{"formula": "t-HfO2", "case": "-3.6% biaxial strain in the (001) plane", "xc": "r²SCAN", "strain energy [meV per atom]": 60.34, "half-trace of the in-plane stress tensor (compression negative) [GPa]": -25.27}
{"formula": "Cu4BeZnGe2Se6Te2", "sg": "Pm", "case": "+1.6% biaxial strain in the (001) plane", "xc": "GGA-PBEsol", "strain energy [meV per atom]": 4.055, "half-trace of the in-plane stress tensor (compression negative) [GPa]": 1.895}
{"formula": "Ba3SrAg4Se6", "sg": "Cm", "case": "-1.5% biaxial strain in the (100) plane, other dimensions held", "xc": "r²SCAN", "remark": "doubtful: two programs disagree under PBEsol", "strain energy [meV per atom]": 4.409}
{"formula": "alpha-Ta", "case": "+4.5% shear strain between [110] and [001]", "xc": "EAM (force field)", "strain energy [meV per atom]": 10.10, "τ [GPa]": 4.043}
{"formula": "MgZnO2", "sg": "Pmmn", "case": "-0.75% biaxial strain in the (100) plane", "xc": "PET-OMat-S (machine-learned potential)", "strain energy [meV per atom]": 1.160, "half-trace of the in-plane stress tensor (compression negative) [GPa]": -2.468}
{"formula": "C24H18N6", "sg": "P-1", "case": "+1.2% biaxial strain in the (010) plane", "xc": "rVV10", "strain energy [meV per atom]": 0.134, "half-trace of the in-plane stress tensor (compression negative) [GPa]": 0.183}
{"formula": "HfTi4S10", "sg": "P-3m1", "case": "+3% biaxial strain in the (0001) plane", "xc": "r²SCAN+D3(BJ)", "strain energy [meV per atom]": 18.18, "half-trace of the in-plane stress tensor (compression negative) [GPa]": 4.928}
{"formula": "ZnSnP14", "sg": "Pnma", "case": "+1.5% uniaxial strain along [010]", "xc": "WC", "strain energy [meV per atom]": 2.037, "axial stress under uniaxial loading (tensile positive) [GPa]": 2.206}
{"formula": "HfZrN2O", "sg": "I4mm", "case": "+0.5% uniaxial strain along [110]", "xc": "LDA", "strain energy [meV per atom]": 0.292, "axial stress under uniaxial loading (tensile positive) [GPa]": 1.198}
{"formula": "InGa4P5", "sg": "R3m", "case": "-2% uniaxial strain along [0001]", "xc": "SG4", "strain energy [meV per atom]": 4.048, "axial stress under uniaxial loading (tensile positive) [GPa]": -2.980}
{"formula": "Ru", "case": "+1% uniaxial strain along [1-100]", "xc": "GFN1-xTB (tight binding)", "strain energy [meV per atom]": 1.808, "axial stress under uniaxial loading (tensile positive) [GPa]": 3.479}
{"formula": "In2O3", "sg": "C2/m", "case": "-3% uniaxial strain along [100]", "xc": "PET-OMAD-S (machine-learned potential)", "strain energy [meV per atom]": 3.548, "axial stress under uniaxial loading (tensile positive) [GPa]": -3.049}
{"formula": "GeI3", "sg": "R-3", "case": "+3% biaxial strain in the (10-10) plane, other dimensions held", "xc": "PET-OMAD-S+D3(BJ) (machine-learned potential)", "strain energy [meV per atom]": 5.232, "half-trace of the in-plane stress tensor (compression negative) [GPa]": 0.690}
{"formula": "Y5Nb2O12", "sg": "C2/m", "case": "+2% biaxial strain in the (001) plane, other dimensions held", "xc": "GGA-PBEsol", "remark": "doubtful: two programs disagree under PBEsol", "strain energy [meV per atom]": 11.48}
{"formula": "ScGaN2", "sg": "R-3m", "case": "+1.6% uniaxial strain along [11-20]", "xc": "SCAN+rVV10", "strain energy [meV per atom]": 1.790, "axial stress under uniaxial loading (tensile positive) [GPa]": 4.120}
{"formula": "hexagonal SrNiO3", "case": "+2.4% biaxial strain in the (11-20) plane, other dimensions held", "xc": "r²SCAN", "strain energy [meV per atom]": 11.24, "half-trace of the in-plane stress tensor (compression negative) [GPa]": 5.974}
{"formula": "TiMo7", "sg": "P4/mmm", "case": "-2% biaxial strain in the (001) plane", "xc": "EAM (force field)", "strain energy [meV per atom]": 17.35, "half-trace of the in-plane stress tensor (compression negative) [GPa]": -8.835}
{"formula": "Mg2Hg6S5Se3", "sg": "P3m1", "case": "+2.4% biaxial strain in the (11-20) plane", "xc": "BEEF-vdW", "strain energy [meV per atom]": 6.121, "half-trace of the in-plane stress tensor (compression negative) [GPa]": 1.517}
{"formula": "NpSi3", "sg": "P4/mmm", "case": "+0.8% biaxial strain in the (001) plane", "xc": "PET-OMat-S (machine-learned potential)", "strain energy [meV per atom]": 1.147, "half-trace of the in-plane stress tensor (compression negative) [GPa]": 1.419}
{"formula": "Sn2GeSi", "sg": "R-3m", "case": "+2.4% biaxial strain in the (11-20) plane, other dimensions held", "xc": "GGA-PBEsol", "remark": "doubtful", "strain energy [meV per atom]": 11.58}
{"formula": "MgHgSe2", "sg": "P-4m2", "case": "+3.6% biaxial strain in the (001) plane, other dimensions held", "xc": "WC", "strain energy [meV per atom]": 21.24, "half-trace of the in-plane stress tensor (compression negative) [GPa]": 3.283}
{"formula": "HgSe", "sg": "P3_221", "case": "+0.8% uniaxial strain along [1-100]", "xc": "r²SCAN", "strain energy [meV per atom]": 0.085, "axial stress under uniaxial loading (tensile positive) [GPa]": 0.150}
{"formula": "Pb3Sn3S4Se2", "sg": "P3m1", "case": "-2% uniaxial strain along [11-20]", "xc": "MACE-MPA-0 (machine-learned potential)", "strain energy [meV per atom]": 1.423, "axial stress under uniaxial loading (tensile positive) [GPa]": -0.828}
{"formula": "BaZnSb2", "sg": "P4/nmm", "case": "+1.6% biaxial strain in the (001) plane", "xc": "HSE12s", "strain energy [meV per atom]": 4.585, "half-trace of the in-plane stress tensor (compression negative) [GPa]": 1.450}